First-principles data

Task: estimate the DFT-r2SCAN result for KI in #63.
Answer: computed band-gap energy 4.22 eV
Measurements on KI (Fm-3m) find a band gap of 6.3 eV.

Q: What does DFT-HSE06 give for Mg₂NiGe in #194?
A: The computed band-gap energy is 0.00 eV.

Task: estimate the DFT-r2SCAN result for HfZr₃O₈ in #121.
Answer: mean atomic volume 11.2 Å³ per atom

Task: estimate the r2SCAN+rVV10 with HSE06 band edges result for a Cl dopant on a S site in triclinic NbS₃ (2i site, fractional coordinates 0.04, 0.13, 0.84, growth regime where this defect forms most readily).
Answer: E_form at the VBM (q = +1) 0.62 eV and E_form at the VBM (q = -1) 1.78 eV

Q: What does DFT-PBEsol give for HfSc₂Au in #123?
A: The mean atomic volume is 20.5 Å³ per atom.

Task: estimate the DFT-HSE06 result for InSb in #63 (+0.5% isotropic strain within the (010) plane).
Answer: computed band-gap energy 0.00 eV
When unstrained InSb (ZnS type, F-43m) is measured, the band gap is 0.17 eV (298 K).

Q: What does DFT-r2SCAN give for CuInSn4 in C2/c?
A: The N(E_F) including spin-orbit coupling is 0.41 per eV per atom.

Q: What does r2SCAN with HSE06 band edges give for a Sr-on-In antisite in CaFe2O4-type SrIn₂O₄ (4c site (0.07, 0.25, 0.39))?
A: The ZPL energy for electron capture by the 0 charge state is 2.34 eV, the lattice relaxation energy for electron capture by the 0 charge state is 0.82 eV, the average phonon energy for electron capture in charge state 0 is 50 meV, the lower limit of the Huang-Rhys parameter for electron capture at q = 0 is 16.6, the classical barrier for electron capture by multiphonon emission at a center of charge 0 is 0.70 eV and the peak photon energy emitted if electron capture by the 0 charge state is radiative is 1.52 eV.

Q: What does r2SCAN+U+rVV10 give for KLiFeCl₄ in #4?
A: The K 3p electron count per atom (filled states) is 6.0, the VBM-referenced center of mass of the occupied K 3p partial DOS is -12.37 eV, the Fe 3d electron count per atom (filled states) is 6.2, the VBM-referenced center of mass of the occupied Fe 3d partial DOS is -3.46 eV, the Cl 3p electron count per atom (filled states) is 5.7 and the VBM-referenced center of mass of the occupied Cl 3p partial DOS is -2.32 eV.

Task: estimate the DFT-r2SCAN result for Ca₂Ir₂ZnAl in #72.
Answer: ratio of absorption cross-section to particle volume for a small sphere suspended in water at wavelengths of 400 to 700 nm 17 μm²/μm³ and ratio of absorption cross-section to particle volume for a small sphere suspended in water at wavelengths of 700 to 1350 nm 4.8 μm²/μm³

Q: What does r2SCAN with HSE06 band edges give for a Mg-on-Ge antisite in Mg₂GeO₄ in #74 (at the defect's most favorable μ limit)?
A: The E_form at the VBM (q = 0) is 3.90 eV, the E_form at the VBM (q = -1) is 4.66 eV and the E_form at the VBM (q = -2) is 7.23 eV.

Q: What does r2SCAN with HSE06 band edges give for a Ca-on-Ti antisite in perovskite CaTiO₃ in #62 (remark: further charges may be stable; By its imaginary polar vibration the perfect crystal would distort at 0 K, and these numbers are for the undistorted form)?
A: The N_unpaired (q = 0) is 0.00, the N_unpaired (q = -1) is 1 and the N_unpaired (q = -2) is 0.00.

Q: What does r2SCAN+rVV10 give for Y₃MgC₃ in #51?
A: The Y 4d electron count per atom (filled states) is 2.0, the occupied Y 4d band center relative to the Fermi level is -2.46 eV, the C 2p electron count per atom (filled states) is 3.2 and the occupied C 2p band center relative to the Fermi level is -3.54 eV.

Task: estimate the r2SCAN+D3(BJ)-ATM result for Ag₃ScCl₆ in #148.
Answer: static ε_r 10.9

Task: estimate the DFT-r2SCAN result for CaGeF₆ in #148 (calculated at 300 K).
Answer: κ_L along a in a single 100 nm grain 1.5 W/m-K, κ_L ∥ b (within one 100 nm grain) 1.5 W/m-K and phonon thermal conductivity in the c direction inside one 100 nm grain 1.9 W/m-K

Task: estimate the DFT-HSE06 result for Na2FeRhO4 in P2/m.
Answer: computed band-gap energy 2.33 eV

Q: What does DFT-r2SCAN give for BaSr₄Pt in #15 (remark: metallic, and in good metals electrons carry most of the heat)?
A: The K/μ is 1.54, the longitudinal speed of sound is 2.51 km/s, the v_t is 1.48 km/s, the average speed of sound is 1.64 km/s, the Debye characteristic temperature is 133 K and the minimal lattice thermal conductivity (k_min) is 0.23 W/m-K.

Task: estimate the DFT-r2SCAN result for Li₂B₆O₉F₂ in #9.
Answer: C11 68.4 GPa, C12 55.2 GPa, C13 26.0 GPa, C22 78.9 GPa, C23 20.3 GPa and C33 80.8 GPa

Task: estimate the DFT-r2SCAN result for Hf₃Fe₂Si₃ in #63.
Answer: bulk modulus B_0 159 GPa

Q: What does r2SCAN+U give for Sr₂ScMoO₆ in #14?
A: The energy above hull (E_hull) is 0.0 meV/atom and the D_calc is 5.30 g/cm^3.

Task: estimate the DFT-r2SCAN result for NbO₂F in #19.
Answer: EFG V_zz (Nb) -7.06 ×10²¹ V/m², asymmetry parameter η of the Nb EFG tensor 0.09, Nb quadrupolar coupling magnitude 54.6 MHz, highest NQR transition frequency for Nb 9.10 MHz, EFG V_zz (F) 8.62 ×10²¹ V/m² and asymmetry parameter η of the F EFG tensor 0.41

Task: estimate the DFT-HSE06 result for LaSc(BO₃)₂ in #148.
Answer: computed minimum direct band gap 6.66 eV and computed E_g (with SOC) 6.65 eV

Task: estimate the DFT-r2SCAN result for TiFe₃ in #123.
Answer: logarithmic volume derivative of the magnetic moment 1.02

Q: What does DFT-r2SCAN give for Cu₂MgF₆ in #58 (calculated at 300 K)?
A: The median MFP of heat-carrying phonons is 22 nm, the median velocity of the phonons responsible for heat conduction is 2.5 km/s and the median heat-carrier lifetime is 7.4 ps.

Task: estimate the optB88-vdW result for L12 Fe3Pt in Pm-3m (+3% uniaxial strain along [110]).
Answer: magnetic moment 2.13 μB per atom
Experiment gives unstrained Fe3Pt (Cu3Au (L1_2) type, ordered, Pm-3m) a saturation moment per atom of 2.2 μB (extrapolated to 0 K, magnetization).

Task: estimate the DFT-HSE06 result for an Al dopant on a Ge site in Ni₇GeSb₂P₂ in #139 (1 in every 4 substituted).
Answer: density of states N(E) averaged over approximately E_F ± 0.4 eV 0.273 states/eV per atom

Task: estimate the DFT-r2SCAN result for Y₂Tc₂O₇ in #227.
Answer: energy above hull (E_hull) 0.0 meV/atom, atomization energy per atom 6.44 eV per atom and D_calc 6.04 g/cm^3

Task: estimate the DFT-r2SCAN result for a (221) slab of Fe₅Ni₃ in #65.
Answer: ΔE_O* (r2SCAN) -0.97 eV

Q: What does r2SCAN+rVV10 give for C16H28Mg3N2O24 in P-1?
A: The C44 is 19.8 GPa, the C55 is 12.6 GPa, the C66 is 13.0 GPa, the C14 is 1.7 GPa, the C15 is 2.4 GPa and the C16 is 4.3 GPa.

Q: What does DFT-PBEsol give for HfSc3Ti4P4 in I4mm?
A: The computed band-gap energy is 0.00 eV.

Q: What does SCAN give for BaIr in #166 (remark: doubtful: it includes the strain energy of another functional's geometry)?
A: The enthalpy of formation is -0.34 eV per atom.

Task: estimate the HSE06+SOC result for free carriers (electrons) in Al₃BN₄ in #8.
Answer: (S²σ/τ)_max at T = 300 K subject to abs(S) ≥ 100 μV/K 5.4 ×10¹⁰ W/(m K² s)